Calculated properties

According to r2SCAN, for the best-conducting or the mean polarisation, BaMg₂In₂ (space group I4/mmm) has an energy of the lowest-lying plasmon mode for the most conducting or the mean polarization of 10.26 eV.
According to r2SCAN+rVV10, CsRhSeS (space group R3m) has a highest Γ-point phonon frequency without LO–TO splitting of 308 cm⁻¹, a position of the strongest Raman peak of 210 cm⁻¹, a dS/dΩ of the strongest Raman line with ω > 50 cm⁻¹ of 3973.7 10⁻⁹ per cm and steradian, a combined scattering efficiency of all Raman peaks above 50 cm⁻¹ (longitudinal optical phonons omitted) of 7258.0 10⁻⁹ per cm and steradian and an integrated intensity of the dominant Raman line normalised to the sum over all lines above 50 cm⁻¹ (LO lines excluded) of 55 %.
At the r2SCAN level, Y₄Fe₃C₃ (space group P4̄3n) shows a largest site-resolved magnetic moment of 1.85 μB, a μ_0M_s of 0.00 T and a spin polarization ratio at the Fermi energy (absolute value) of 0.0 %.
At the r2SCAN level, ilmenite-type MgSnO3 (space group R-3) shows a theoretical density of 5.62 g cm⁻³, a signed distance to the hull of all other phases (positive above) of 9 meV atom⁻¹ and an atomization energy per atom of 5.01 eV/atom.
According to r2SCAN, Na₃Sc(BO₃)₂ (space group P1̄) has a theoretical density of 2.90 g cm⁻³ and an atomization energy per atom of 5.73 eV/atom.
At the PBE+SOC level, PbSn₂ (space group Fm3̄m) (on the lattice of PtSn2) (remark: doubtful) shows a N(E) within ~0.2 eV of EF of 0.384 states/eV per atom.
According to r2SCAN, GdRu4Sn4Sb2 (space group I-42m) has a modulus of elasticity in shear of 65 GPa and a Young's modulus of 167 GPa.
At the r2SCAN level, LiAuGa (space group P63/mmc) shows an E_form of -0.49 eV/atom.
According to LDA, cubic BAs (space group F4̄3m) has a mh* (harmonic average over directions) of 0.241 m_0.
According to r2SCAN+U+rVV10, Tl2V2HBr5 (space group Cm) has an E_form of -0.88 eV/atom.
According to r2SCAN, NaCu₂VS₄ (space group P4̄2m) has a mean atomic volume of 24.6 Å^3/atom.
According to PBE, Ta₂BS₂ (space group P3̄m1) (wavelength: 633, thickness: 10) has a chroma of 6, a total solar absorptance of a smooth, flat surface of 59 %, a T_vis (10 nm film) of 54 % and a hyperbolic bandwidth of 1.14 eV.
According to r2SCAN, La3Mg3Ni2Au (space group Pnma) has an E_form of -0.37 eV/atom.
According to PBEsol, IrRhPt₂ (space group P3m1) has a direction-averaged ρλ of 5.095 10⁻¹⁶ Ω m², a basal-plane resistivity scaling figure of merit (ρ0λ) of 4.425 10⁻¹⁶ Ω m², a c-axis resistivity scaling figure of merit (ρ0λ) of 7.311 10⁻¹⁶ Ω m², a VRH Poisson's ratio of 0.341, a vL (polycrystal) of 4.802 km s⁻¹ and a S-wave velocity of the polycrystalline material of 2.359 km s⁻¹.
At the r2SCAN level, Zr₂Pt₃Al (space group R3̄m) shows a theoretical density of 12.87 g cm⁻³, an atomization energy per atom of 6.40 eV/atom and a total density of states (TDOS) at EF of 0.44 per eV per atom.
At the r2SCAN level, Mn₂FeRhPt₂ (space group P4/nmm) shows a theoretical density of 12.77 g cm⁻³, a signed distance to the hull of all other phases (positive above) of 47 meV atom⁻¹, an atomization energy per atom of 5.19 eV/atom and a total density of states (TDOS) at EF of 0.35 per eV per atom.
According to PBEsol, Ti₃Mo₃Al₂ (space group R32) has a wavenumber of the lowest-lying optical phonon at the Brillouin zone centre (negative if imaginary) of 97.78 cm⁻¹.
According to r2SCAN+rVV10, ScCrS₃ (space group R3c) has a theoretical density of 3.40 g cm⁻³ and an atomization energy per atom of 5.00 eV/atom.
According to HSE06@PBE, wurtzite GaAs (space group P63mc) (+2% biaxial strain in the (10-10) plane) has a calculated direct gap Eg,dir of 0.831 eV. As measured, unstrained GaAs (cubic, F-43m) has a band gap of 1.4 eV (298 K).
At the PBEsol level, W₃Ag (space group Pm3̄m) shows a wavenumber of the lowest-lying optical phonon at the Brillouin zone centre (negative if imaginary) of 135.4 cm⁻¹, an electron-phonon interaction constant lambda of 0.453 and an average distance an electron travels between collisions at room temperature of 7.235 nm.
At the r2SCAN level, CuPt (space group P6̄m2) shows a mean atomic volume of 13.7 Å^3/atom.
According to r2SCAN+rVV10, BPS₃ (space group P2₁3) has a theoretical density of 1.96 g cm⁻³ and an atomization energy per atom of 4.13 eV/atom.
According to HSEsol, In₃GaN₄ (space group Pm) has a calculated direct gap Eg,dir of 0.992 eV.
According to rVV10, AuCu₂In (space group P3m1) (on the lattice of AuAg2In) has a N(E) within ~0.2 eV of EF of 0.336 states/eV per atom.
At the PET-OMAD-S (machine-learned potential) level, Zn₂SeO (space group P4̄m2) shows a mean atomic volume of 16.4 Å^3/atom.
According to r2SCAN, Ba₂TiMoO₆ (space group Fm3̄m) has a theoretical density of 6.56 g cm⁻³, a signed distance to the hull of all other phases (positive above) of 5 meV atom⁻¹, an atomization energy per atom of 6.16 eV/atom and a total density of states (TDOS) at EF of 0.25 per eV per atom.
At the PBEsol level, CaSe (space group P6₃/mmc) shows a wavenumber of the lowest-lying optical phonon at the Brillouin zone centre (negative if imaginary) of 82.72 cm⁻¹, an average lattice thermal conductivity at room temperature of 11.52 W/m·K, a lattice thermal conductivity perpendicular to the c axis at room temperature of 7.707 W/m·K, a c-axis κ_lat at room temperature of 19.15 W/m·K and a mean κ_lat of the monoisotopic crystal at room temperature of 11.92 W/m·K.
At the r2SCAN+rVV10 level, Cs₃RbKI₅ (space group R3m) shows an E_form of -1.73 eV/atom.
At the r2SCAN level, Ba₄Al₅ (space group P6₃/mmc) shows a theoretical density of 3.93 g cm⁻³. When Ba4Al5 (P63/mmc) is measured, the density is 3.88 g/cm³ (single crystal, measured density).
At the PBE level, WMoN₂ (space group P6̄m2) shows a N(E) within ~0.2 eV of EF of 0.544 states/eV per atom and a mean Fermi velocity ⟨vF⟩ of 6.055 10⁵ m/s.
At the PBEsol with the coupling to phonons level, CaIr3BeB (space group P-6m2) shows an electronic heat capacity coefficient γel of 7.51 mJ/(mol K²).
At the r2SCAN level, LaMnNi2 (space group Fm-3m) shows an E_form of 0.01 eV/atom.